We ran DFT-PBEsol on a (110) film of TiV2 (about 9 Å thick) and found that its density of states within about 0.2 eV of the Fermi level is 1.584 states/eV per atom.

When hexagonal Zr₃Pd₂CuZn₃ (P6̄2m) is calculated with DFT (r2SCAN), the bulk modulus is 136 GPa.

We ran DFT (r2SCAN) on hexagonal V₃Se₄ (P6₃/m) and found that its largest spin moment within a sphere is 1.92 μB.

We ran DFT (r2SCAN) on orthorhombic V₂RuIr₅ (Amm2) and found that its unscreened plasma energy of free electrons is 4.53 eV, its least unscreened plasma energy over polarisations is 4.37 eV, its sunlight absorbed by an opaque piece is 35 %, its daylight through a 10 nm film is 7 %, its width of hyperbolic range is 0.00 eV and its mean interband ε2 from 800 to 2500 nm is 46.

When triclinic Ti₃IBr₇ (P1) is calculated with r2SCAN+U+rVV10 shifted to the HSE06 gap, the refractive index at 589 nm (at 28° from c) is 1.92, the refractive index at 589 nm (at 56° from b) is 2.13 and the refractive index at 589 nm (at 14° from a) is 2.19.

We ran r2SCAN+rVV10 on amorphous Si–Ba–P–O (17.4 at.% Si, 8.7 at.% Ba, 8.7 at.% P and 65.2 at.% O) (remark: a learned potential made the glass) and found that its harmonic heat capacity (500 K) is 0.671 J/(g K) and its harmonic heat capacity (600 K) is 0.710 J/(g K).

When orthorhombic La₂Mg₄PtAu (Amm2) is calculated with DFT (r2SCAN), the permittivity at 633 nm (ε1) is -7.1 and the permittivity at 633 nm (ε2) is 22.

We ran hybrid DFT (HSE06) on the Al_Zr–Mg_Hf center in ordered Hf₀.₅Zr₀.₅O₂ (Pc) (alloy with ordered site occupancy) (remark: the host may rearrange around Al_Zr–Mg_Hf(-1); Al_Zr–Mg_Hf can rearrange into a lower defect) and found that its metastable transition level above valence band (-1/-2) is 1.57 eV and its metastable transition level below conduction band (-1/-2) is 4.01 eV.

We ran r2SCAN shifted to the HSE06 gap on monoclinic FrSc₅S₈ (C2/m) and found that its refractive index at 589 nm (at 21° from c) is 2.55, its refractive index at 589 nm (at 36° from a) is 2.64 and its refractive index at 589 nm (along b) is 2.71.

When orthorhombic LaZnSiSb (Pmmn) is calculated with r2SCAN+rVV10, the magnetic moment is 0.00 μB per atom.

We ran DFT (r2SCAN) on orthorhombic MgMnSb (Pnma) and found that its largest spin moment within a sphere is 3.82 μB, its mean spin splitting in the top 1 eV of filled states is 0.069 eV, its mean spin splitting in the bottom 1 eV of empty states is 0.054 eV, its largest spin polarisation of a current is 15 % and its best other order less best altermagnet is 49 meV per magnetic atom.

We ran DFT (r2SCAN) on hexagonal EuNi₂Cu₃ (P6/mmm) and found that its reflectance (450 nm) is 56 %, its reflectance (550 nm) is 53 %, its reflectance (633 nm) is 60 % and its reflectance (650 nm) is 61 %.

We ran DFT (r2SCAN) on tetragonal MoAuAl₂ (P4/mmm) and found that its interband ε2 (3 eV) is 11 and its interband ε2 (5 eV) is 12.

When Ta5C3 (Cm) is calculated with DFT (r2SCAN), the volume is 13.2 Å³ per atom.

When SrCaMgSbAs (Cmc21) is calculated with r2SCAN+rVV10 shifted to the HSE06 gap, the calculated onset above band gap is 0.58 eV, the onset of direct absorption at 10 per μm is 2.63 eV, the direct absorption at 589 nm is 0.49 per μm and the efficiency of an ideal solar cell 0.5 μm thick by direct absorption is 13.2 %.

When tetragonal KNaCmNbO₅ (P4/nmm) is calculated with hybrid DFT (HSE06), the calculated least direct gap is 4.19 eV and the calculated band gap with spin-orbit coupling is 3.91 eV.

When tetragonal Hf₂Pt₂AlSb (I4̄2d) is calculated with HSE06 + spin-orbit coupling, the undoped Seebeck coefficient (600 K) is -190 μV/K and the undoped Seebeck coefficient (900 K) is -192 μV/K.

We ran r2SCAN+rVV10 on tetragonal BaCuBr₄ (I4̄m2) and found that its electron effective mass is 6.80 electron masses.

We ran r2SCAN+rVV10 on triclinic C₂₄H₂₀FeN₁₀O₂ (P1̄) and found that its magnetic moment is 0.00 μB per atom.

We ran PET-OMat-S (machine-learned potential) on cubic ScHfAl₄ (F4̄3m) and found that its shear modulus (Hill average) is 85.81 GPa, its Young's modulus (Hill average) is 201.7 GPa, its elastic constant C11 is 221.4 GPa, its elastic constant C12 is 44.68 GPa, its elastic constant C44 is 84.15 GPa and its Poisson's ratio (Hill average) is 0.175.

We ran hybrid DFT (HSE06) on Rb2Cu2NiF6 (C2/m) and found that its sizes of the largest moments within atomic spheres (Ni) is 1.75 μB.

When IrAsP (P21/c) is calculated with DFT (r2SCAN), the bulk over shear modulus is 1.48, the longitudinal sound speed is 5.96 km/s, the transverse sound speed is 3.56 km/s, the mean sound speed is 3.94 km/s, the Debye temperature is 461 K and the minimum lattice thermal conductivity is 1.1 W/(m K).

When electron carriers in hexagonal Dy₂NiAs₂ (P6₃/mmc) is calculated with hybrid DFT (HSE06), the Seebeck coefficient at 300 K (doping 1e+18 per cm³) is -10 μV/K, the Seebeck coefficient at 300 K (doping 1e+19 per cm³) is -11 μV/K, the Seebeck coefficient at 300 K (doping 1e+20 per cm³) is -12 μV/K and the Seebeck coefficient at 300 K (doping 1e+21 per cm³) is -19 μV/K.

We ran DFT (r2SCAN) on Sr2BiRuO6 (P21/c) and found that its energy above hull is 23 meV/atom, its cohesive energy is 4.96 eV/atom, its density is 6.77 g/cm³ and its formation energy with spin-orbit coupling is -1.990 eV/atom.

We ran DFT (r2SCAN) on FeB₄ deposited on 4H-SiC (0001̄) and found that its interface energy is 1.26 J/m².

When Ni7Ge (Fm-3m) is calculated with HSE12 (remark: doubtful), the lowest optical phonon at the zone centre (negative if imaginary) is 130.5 cm⁻¹.

When trigonal Rb₂LiIrH₆ (P3̄m1) is calculated with DFT (r2SCAN), the volume is 15.2 Å³ per atom.

When the V_Ga defect in monoclinic gallium(II) selenide (GaSe) (C2/m) (Wyckoff site 4i, x = 0.25, y = 0, z = 0.7) is calculated with hybrid DFT (HSE06) (remark: further charges may be stable), the transition level above valence band (+1/-1) is 0.50 eV, the transition level below conduction band (+1/-1) is 1.66 eV, the transition level above valence band (-1/-3) is 2.04 eV and the transition level below conduction band (-1/-3) is 0.12 eV.

We ran DFT (r2SCAN) on rhombohedral ordered In₀.₄Al₀.₆N (R3m) (under 15 GPa) and found that its change in volume is -7.142 %.

When monoclinic Ag₂B₂SeS₃ (C2) is calculated with hybrid DFT (HSE06), the calculated least direct gap is 2.90 eV and the calculated band gap with spin-orbit coupling is 2.71 eV.

When tetragonal CoMnAlO₄ (P4₁22) is calculated with r2SCAN+U, the isochoric specific heat at 298 K is 0.618 J/(g K).

We ran hybrid DFT (HSE06) on Ca16N8SeF7 (P-1) (remark: the magnetic order is undecided) and found that its largest atomic moment is 0.40 μB, its magnetisation is 0.02 T and its lead of parallel spins over the best other order is 0.0 meV per magnetic atom.